ζ-Fe2N-type tungsten semicarbide by r²SCAN -> W–C nearest-neighbor distance 2.10 Å
Ruddlesden-Popper Ba3Zr2S7 (I4/mmm, tetragonal) by r2SCAN+rVV10 -> Zr–S nearest-neighbor distance 2.50 Å, Ba–S nearest-neighbor distance 3.09 Å
YbGa2Ge3 (Cmc2_1, orthorhombic) by r²SCAN -> Ga–Ge nearest-neighbor distance 2.46 Å, nearest-neighbour spacing d(Ge–Ge) 2.51 Å, Yb–Ge nearest-neighbor distance 3.03 Å, Yb–Ga nearest-neighbor distance 3.04 Å
Na5CmO5 (C2/m, monoclinic) by r²SCAN -> shortest Cm–O bond length 2.09 Å, Na–O nearest-neighbor distance 2.24 Å
CuScSnSeS2 (Cmcm, orthorhombic) by r²SCAN -> Cu–S nearest-neighbor distance 2.27 Å, Cu–Se nearest-neighbor distance 2.46 Å, Sc–S nearest-neighbor distance 2.62 Å, Sn–S nearest-neighbor distance 2.98 Å
ScPd2AgAl2 (P-3m1, trigonal) by r²SCAN -> Pd–Al nearest-neighbor distance 2.55 Å, Ag–Al nearest-neighbor distance 2.81 Å, Sc–Ag nearest-neighbor distance 2.93 Å
Bi3Te2S (P-3m1, trigonal) by r2SCAN+rVV10 -> Bi–S nearest-neighbor distance 3.00 Å, nearest-neighbour spacing d(Bi–Bi) 3.01 Å, Bi–Te nearest-neighbor distance 3.04 Å
Pd3Pt4Cu (C2/m) by r²SCAN -> Pd–Cu nearest-neighbor distance 2.69 Å, nearest-neighbour spacing d(Pt–Pt) 2.69 Å, Pd–Pt nearest-neighbor distance 2.71 Å, Pt–Cu nearest-neighbor distance 2.73 Å
Pd5CdAl4 (P4/mmm, tetragonal) by r²SCAN -> Pd–Al nearest-neighbor distance 2.58 Å, Pd–Cd nearest-neighbor distance 2.90 Å
RbTl2VBr8 (P2/m, monoclinic) by r2SCAN+rVV10 -> V–Br nearest-neighbor distance 2.50 Å, Tl–Br nearest-neighbor distance 2.98 Å, Rb–Br nearest-neighbor distance 3.38 Å
La2Ag5Al5 (Pmmm, orthorhombic) by r²SCAN -> Ag–Al nearest-neighbor distance 2.70 Å, La–Ag nearest-neighbor distance 3.14 Å
ZnIn2Te3S (P1) by r2SCAN+rVV10 -> Zn–S nearest-neighbor distance 2.35 Å, In–S nearest-neighbor distance 2.51 Å, Zn–Te nearest-neighbor distance 2.65 Å